Calculated properties

Pt2Mo-type VNi$_2$ (110) in No. 71, outermost layer VNi$_2$, subsurface VNi$_2$ by r²SCAN => E$_{surf}$ 2.52 J/m^2